Computed values

Compound & Symmetry & Functional & Result \\
\hline
Sn₃MoF₉ & Cc & r2SCAN+U & Mo local moment 1.76 μ_B \\
Bi₂Cr₃O₈ & P6₃mc & r2SCAN+U & Cr local moment 2.25 μ_B \\